DFT results

## RbPt2Te3 in R-3m, rhombohedral, element: Rb
a learned potential, harmonic, on a structure that the potential relaxed and DFT didn't results
first phononic band gap edge ratio from a machine-learned interatomic potential (upper/lower, 1 when there is no gap): 1.04
zero-point energy from a machine-learned potential: 22.0 meV/atom
vibrational entropy at 298 K from a machine-learning potential: 258.6 J/(mol K)
MLIP-predicted mean rubidium phonon frequency: 70 cm^-1
single-axis rms vibrational amplitude of rubidium at 298 K with a machine learning interatomic potential: 0.155 Å

## KNaIn2Se4 in I422, tetragonal, element: Na
a learned potential, harmonic, on a structure that the potential relaxed and DFT didn't results
first phononic band gap edge ratio from a machine-learned interatomic potential (upper/lower, 1 when there is no gap): 1
zero-point energy from a machine-learned potential: 23.1 meV/atom
vibrational entropy at 298 K from a machine-learning potential: 337.6 J/(mol K)
MLIP-predicted mean sodium phonon frequency: 76 cm^-1
single-axis rms vibrational amplitude of sodium at 298 K with a machine learning interatomic potential: 0.327 Å

## Zr5Os in C2/m, monoclinic
a learned potential, harmonic, on a structure that the potential relaxed and DFT didn't results
first phononic band gap edge ratio from a machine-learned interatomic potential (upper/lower, 1 when there is no gap): 1
zero-point energy from a machine-learned potential: 25.3 meV/atom
vibrational entropy at 298 K from a machine-learning potential: 224.4 J/(mol K)

## CsClF in I4/mmm
a learned potential, harmonic, on a structure that the potential relaxed and DFT didn't results
first phononic band gap edge ratio from a machine-learned interatomic potential (upper/lower, 1 when there is no gap): 1.31
zero-point energy from a machine-learned potential: 25.4 meV/atom
vibrational entropy at 298 K from a machine-learning potential: 126.0 J/(mol K)

## CaCd2Ge2 in I4/mmm, tetragonal, element: Ca
PET-MAD, harmonic, on a structure that the potential relaxed and DFT didn't results
first phononic band gap edge ratio from a machine-learned interatomic potential (upper/lower, 1 when there is no gap): 1.32
zero-point energy from a machine-learned potential: 20.7 meV/atom
vibrational entropy at 298 K from a machine-learning potential: 220.5 J/(mol K)
MLIP-predicted mean calcium phonon frequency: 109 cm^-1
force constant averaged over Ca atoms (ML potential): 29 N/m
single-axis rms vibrational amplitude of calcium at 0 K with a machine learning interatomic potential: 0.0644 Å

## MnC3S in C2/m, element: C
PET-OMat, harmonic (on a structure that the potential relaxed and DFT didn't) results
first phononic band gap edge ratio from a machine-learned interatomic potential (upper/lower, 1 when there is no gap): 1
zero-point energy from a machine-learned potential: 115.8 meV/atom
vibrational entropy at 298 K from a machine-learning potential: 86.5 J/(mol K)
lattice specific heat Cv at 298 K (harmonic phonons, ML potential): 72.5 J/(mol K)
MLIP-predicted mean carbon phonon frequency: 920 cm^-1

## Cs4Pb3F10 in Pc
a learned potential, harmonic, on a structure that the potential relaxed and DFT didn't results
first phononic band gap edge ratio from a machine-learned interatomic potential (upper/lower, 1 when there is no gap): 1
zero-point energy from a machine-learned potential: 25.2 meV/atom
vibrational entropy at 298 K from a machine-learning potential: 734 J/(mol K)

## Ba3CoO3I2 in P-6m2
PET-OMat, harmonic, on a structure that the potential relaxed and DFT didn't results
first phononic band gap edge ratio from a machine-learned interatomic potential (upper/lower, 1 when there is no gap): 1.06
zero-point energy from a machine-learned potential: 31.3 meV/atom
vibrational entropy at 298 K from a machine-learning potential: 346.5 J/(mol K)